Simulation summary

formula, symmetry, method, result
Mn3FePd2, P4/mmm, DFT-PBEsol, cell volume 78.02 Å³; number of atoms in the cell 6
CuSrBaAsO, No. 2, DFT-r2SCAN, unit-cell volume (20 atoms) 459.0 Å³
Ca7CoPb2O12, C2, PBE+U, conventional cell volume (44 atoms) 646.8 Å³
Co2Cu2NiAl5, P-1, DFT-PBEsol, volume of the unit cell 239.3 Å³; number of atoms in the cell 20
ZrLa₃Rb₃Te₈, No. 166, r²SCAN+rVV10, volume of the conventional unit cell (hexagonal axes) 1866 Å³; number of atoms in the cell 45
PtLi, No. 221, DFT-r2SCAN, unit cell volume (Z = 1) 25.41 Å³; volume per atom 12.71 Å³
Sc₆YN₇, No. 12, DFT-PBE, volume of the unit cell 336.3 Å³; number of formula units Z 2; volume per atom 12.01 Å³
Ni₄YP₂, No. 136, DFT-PBE, volume of the conventional unit cell (Z = 2) 180.7 Å³
IrW₄MoTa₆, No. 44, SevenNet-l3i5 (machine-learned potential), unit cell volume 406.5 Å³; number of atoms in the cell 24
Sn₅Fe₃La₂, No. 3, DFT-r2SCAN, unit cell volume 1907 Å³; number of formula units Z 8
BiInAuCo, No. 31, PET-OMAD-S (machine-learned potential), cell volume (Z = 2) 159.4 Å³
Sr3VRu2O9, P63/mmc, PBE+U, volume of the conventional unit cell (Z = 2) 374.4 Å³; volume per atom 12.48 Å³